Calculated properties

| formula | symmetry | functional | theoretical smallest direct gap [eV] | mass density [g/cm³] | energy relative to competing phases [meV atom⁻¹] |
|---|---|---|---|---|---|
| rhombohedral Ba3La2Sb2Se3 | #160 | hybrid DFT (HSE06) | 1.24 | 5.38 | 72 |